KB5O6(OH)4·2H2O in Aea2 / r2SCAN+rVV10 / cell volume (Z = 4) 1070 Å³ / volume per atom 10.29 Å³
PdSbSe in #198 / r2SCAN / cell volume 260.9 Å³ / number of atoms in the cell 12 / volume per atom 21.74 Å³
AsCeNiO in #129 / r2SCAN / cell volume (8 atoms) 130.3 Å³
C22H24O16Pr2 in P-1 / r2SCAN+rVV10 / cell volume (64 atoms) 647.7 Å³
GeTe4Y in #129 / optB86b-vdW / cell volume (Z = 2) 349.8 Å³
NaBH4 in Cc / PBE / cell volume 256.8 Å³ / number of atoms in the cell 24
GeHfPt in #62 / r2SCAN / cell volume 201.5 Å³ / number of atoms in the cell 12
CaGeZn3 in #107 / PET-OMat-S (machine-learned potential) / cell volume (Z = 2) 191.4 Å³
AlAsGaN in #25 / PBEsol / cell volume (Z = 1) 64.03 Å³
SeTe2Zn3 in #21 / Stillinger-Weber (force field) (remark: doubtful: it relaxed to a cell whose proportions differ from the given one's by over 8%) / cell volume (Z = 2) 298.1 Å³
AsBr3CaEu2 in #123 / r2SCAN+rVV10 / cell volume 219.0 Å³ / number of atoms in the cell 7
AlAs in P42/mnm / r2SCAN / cell volume (Z = 4) 191.5 Å³
CoZr2 in #140 / PBEsol / cell volume (12 atoms) 211.7 Å³
NaSnH in P21/m / PBEsol / cell volume (Z = 2) 125.4 Å³
BeCuInMgTe4 in #7 / r2SCAN+rVV10 / cell volume 457.4 Å³ / number of atoms in the cell 16
GeHfO8Sn2 in #65 / HSE06 / cell volume (Z = 2) 274.8 Å³
Ba3Pb2S6Sn in #5 / MACE-MPA-0 (machine-learned potential) / cell volume 738.3 Å³ / number of formula units Z 2
LiBeBO3 in P-1 / r2SCAN / cell volume (12 atoms) 101.0 Å³
Bi4Cd4ScZr3 in #121 / MACE-MPA-0 (machine-learned potential) / cell volume 614.1 Å³ / number of atoms in the cell 24
GeSSc in #129 / HISS / cell volume (Z = 2) 107.9 Å³
C15 Co2Nb / PBE / cell volume (24 atoms) 303.2 Å³
BInPSb in #156 / PET-OMat-S (machine-learned potential) / cell volume 248.3 Å³ / number of atoms in the cell 12
C5Hf6 in #12 / LDA / cell volume 286.7 Å³ / number of atoms in the cell 22
Sr4Pd4Au4As4Bi3Sb in I4mm / HSEsol / cell volume 917.0 Å³ / number of atoms in the cell 40